Calculated properties

Task: estimate the r2SCAN+rVV10 result for monoclinic Cs₃LaNp₂Te₆ [C2/m].
Answer: La-site Vzz 2.35 ×10²¹ V/m², asymmetry parameter of the electric field gradient at La 0.17, size of the La NMR quadrupolar coupling CQ 11.7 MHz and highest ν_NQR(La) 2.50 MHz

Q: What does r²SCAN give for trigonal CdAlIO₆ [P3̄1c]?
A: The I-site Vzz is 2.09 ×10²¹ V/m², the asymmetry parameter of the electric field gradient at I is 0.00, the size of the I NMR quadrupolar coupling CQ is 34.9 MHz, the highest ν_NQR(I) is 10.5 MHz, the O-site Vzz is 13.8 ×10²¹ V/m² and the asymmetry parameter of the electric field gradient at O is 0.48.

Q: What does r²SCAN give for tetragonal MgRhSn [P4/nmm]?
A: The Mg-site Vzz is -0.54 ×10²¹ V/m², the asymmetry parameter of the electric field gradient at Mg is 0.00, the size of the Mg NMR quadrupolar coupling CQ is 2.60 MHz, the highest ν_NQR(Mg) is 0.781 MHz, the Rh-site Vzz is 0.04 ×10²¹ V/m² and the Sn-site Vzz is -8.81 ×10²¹ V/m².

Task: estimate the r2SCAN+rVV10 result for orthorhombic BaSrZnAs₂ [Cmc2₁].
Answer: Ba-site Vzz 9.36 ×10²¹ V/m², asymmetry parameter of the electric field gradient at Ba 0.68, size of the Ba NMR quadrupolar coupling CQ 53.4 MHz, highest ν_NQR(Ba) 28.7 MHz, Sr-site Vzz 3.61 ×10²¹ V/m² and asymmetry parameter of the electric field gradient at Sr 0.10

Q: What does r2SCAN+U give for orthorhombic MgMn₂O(PO₄)₂ [Pnma]?
A: The Mg-site Vzz is 0.75 ×10²¹ V/m², the asymmetry parameter of the electric field gradient at Mg is 0.08, the size of the Mg NMR quadrupolar coupling CQ is 3.62 MHz and the highest ν_NQR(Mg) is 1.08 MHz.

Task: estimate the r2SCAN+rVV10 result for tetragonal BaAg₂Se₂ [I4/mmm].
Answer: Se-site Vzz 8.72 ×10²¹ V/m² and asymmetry parameter of the electric field gradient at Se 0.00

Task: estimate the r²SCAN result for CaAu9Al2 [I41/amd].
Answer: Ca-site Vzz -0.62 ×10²¹ V/m², asymmetry parameter of the electric field gradient at Ca 0.00, size of the Ca NMR quadrupolar coupling CQ 0.616 MHz, highest ν_NQR(Ca) 0.132 MHz, Al-site Vzz 1.07 ×10²¹ V/m² and asymmetry parameter of the electric field gradient at Al 0.86

Q: What does r²SCAN give for rhombohedral Ag₃Mn₃VS₈ [R3̄m]?
A: The V-site Vzz is -3.36 ×10²¹ V/m², the asymmetry parameter of the electric field gradient at V is 0.00, the size of the V NMR quadrupolar coupling CQ is 4.22 MHz and the highest ν_NQR(V) is 0.905 MHz.

Q: What does r2SCAN+rVV10 give for AcPdScTe3 [P21/m]?
A: The Pd-site Vzz is 1.20 ×10²¹ V/m², the asymmetry parameter of the electric field gradient at Pd is 0.02, the size of the Pd NMR quadrupolar coupling CQ is 19.1 MHz, the highest ν_NQR(Pd) is 5.74 MHz, the Sc-site Vzz is -1.03 ×10²¹ V/m² and the asymmetry parameter of the electric field gradient at Sc is 0.51.

Q: What does r²SCAN give for tetragonal Au₈Ga [I4/mmm]?
A: The Ga-site Vzz is 0.09 ×10²¹ V/m², the asymmetry parameter of the electric field gradient at Ga is 0.00, the size of the Ga NMR quadrupolar coupling CQ is 0.364 MHz and the highest ν_NQR(Ga) is 0.182 MHz.

Q: What does r²SCAN give for monoclinic SrAuZn [C2/m]?
A: The Sr-site Vzz is -0.79 ×10²¹ V/m², the asymmetry parameter of the electric field gradient at Sr is 0.06, the size of the Sr NMR quadrupolar coupling CQ is 5.83 MHz, the highest ν_NQR(Sr) is 0.971 MHz, the Zn-site Vzz is 3.33 ×10²¹ V/m² and the asymmetry parameter of the electric field gradient at Zn is 0.16.

Task: estimate the r²SCAN result for tetragonal BaNiIn₆ [P4/mmm].
Answer: Ba-site Vzz 4.89 ×10²¹ V/m², asymmetry parameter of the electric field gradient at Ba 0.00, size of the Ba NMR quadrupolar coupling CQ 27.9 MHz, highest ν_NQR(Ba) 13.9 MHz, Ni-site Vzz -1.74 ×10²¹ V/m² and asymmetry parameter of the electric field gradient at Ni 0.00

Task: estimate the r²SCAN result for tetragonal Hf₂FePd [P4/mmm].
Answer: Hf-site Vzz 1.30 ×10²¹ V/m², asymmetry parameter of the electric field gradient at Hf 0.00, size of the Hf NMR quadrupolar coupling CQ 106 MHz, highest ν_NQR(Hf) 22.8 MHz, Fe-site Vzz 1.86 ×10²¹ V/m² and asymmetry parameter of the electric field gradient at Fe 0.00

Task: estimate the r²SCAN result for orthorhombic Ca₅ScZn₆ [Cmmm].
Answer: Sc-site Vzz 0.61 ×10²¹ V/m², asymmetry parameter of the electric field gradient at Sc 0.39, size of the Sc NMR quadrupolar coupling CQ 3.24 MHz and highest ν_NQR(Sc) 0.683 MHz

Q: What does r²SCAN give for Y10Ga3As3 [P-62m]?
A: The Ga-site Vzz is 5.83 ×10²¹ V/m², the asymmetry parameter of the electric field gradient at Ga is 0.03, the size of the Ga NMR quadrupolar coupling CQ is 24.1 MHz, the highest ν_NQR(Ga) is 12.1 MHz, the As-site Vzz is 6.09 ×10²¹ V/m² and the asymmetry parameter of the electric field gradient at As is 0.47.

Task: estimate the r²SCAN result for tetragonal Ta₄AlB [P4/mcc].
Answer: Ta-site Vzz -8.17 ×10²¹ V/m², asymmetry parameter of the electric field gradient at Ta 0.48, size of the Ta NMR quadrupolar coupling CQ 626 MHz, highest ν_NQR(Ta) 131 MHz, Al-site Vzz 0.83 ×10²¹ V/m² and asymmetry parameter of the electric field gradient at Al 0.00

Task: estimate the r²SCAN result for tetragonal Li₂Mg₂Rh₂InGa [P4̄m2].
Answer: Li-site Vzz -0.03 ×10²¹ V/m², In-site Vzz -1.42 ×10²¹ V/m², asymmetry parameter of the electric field gradient at In 0.00, size of the In NMR quadrupolar coupling CQ 26.6 MHz, highest ν_NQR(In) 4.43 MHz and Ga-site Vzz 0.87 ×10²¹ V/m²

Task: estimate the r²SCAN result for orthorhombic Mg₅Pt₆Ga [Immm].
Answer: Ga-site Vzz -1.19 ×10²¹ V/m², asymmetry parameter of the electric field gradient at Ga 0.50, size of the Ga NMR quadrupolar coupling CQ 4.94 MHz and highest ν_NQR(Ga) 2.57 MHz

Q: What does r²SCAN give for trigonal NaPdTeO₆ [P3̄1c]?
A: The O-site Vzz is -10.5 ×10²¹ V/m², the asymmetry parameter of the electric field gradient at O is 0.83, the size of the O NMR quadrupolar coupling CQ is 6.49 MHz and the highest ν_NQR(O) is 1.76 MHz.

Q: What does r2SCAN+U give for trigonal KCdPuCl₆ [P3̄1c]?
A: The K-site Vzz is -0.22 ×10²¹ V/m², the asymmetry parameter of the electric field gradient at K is 0.43, the size of the K NMR quadrupolar coupling CQ is 0.324 MHz, the highest ν_NQR(K) is 0.167 MHz, the Cd-site Vzz is -0.30 ×10²¹ V/m² and the asymmetry parameter of the electric field gradient at Cd is 0.60.

Task: estimate the r2SCAN+U result for rhombohedral CaNiPd₃O₈ [R3̄m].
Answer: Ca-site Vzz -3.78 ×10²¹ V/m², asymmetry parameter of the electric field gradient at Ca 0.00, size of the Ca NMR quadrupolar coupling CQ 3.73 MHz, highest ν_NQR(Ca) 0.800 MHz, Ni-site Vzz 0.75 ×10²¹ V/m² and asymmetry parameter of the electric field gradient at Ni 0.00

Q: What does r²SCAN give for tetragonal Sr₂Zn₄InSi₃ [P4̄m2]?
A: The Sr-site Vzz is 2.75 ×10²¹ V/m², the asymmetry parameter of the electric field gradient at Sr is 0.43, the size of the Sr NMR quadrupolar coupling CQ is 20.3 MHz, the highest ν_NQR(Sr) is 3.33 MHz, the In-site Vzz is -17.1 ×10²¹ V/m² and the asymmetry parameter of the electric field gradient at In is 0.00.

Task: estimate the r²SCAN result for tetragonal Ca₂Pt₃AuAl₄ [P4̄m2].
Answer: Ca-site Vzz 1.17 ×10²¹ V/m², asymmetry parameter of the electric field gradient at Ca 0.21, size of the Ca NMR quadrupolar coupling CQ 1.15 MHz and highest ν_NQR(Ca) 0.246 MHz

Task: estimate the r2SCAN+rVV10 result for orthorhombic C₆H₈MnN₁₀O₂ [Aea2].
Answer: Mn-site Vzz 2.40 ×10²¹ V/m², asymmetry parameter of the electric field gradient at Mn 0.22, size of the Mn NMR quadrupolar coupling CQ 19.2 MHz, highest ν_NQR(Mn) 5.70 MHz, O-site Vzz -14.0 ×10²¹ V/m² and asymmetry parameter of the electric field gradient at O 0.49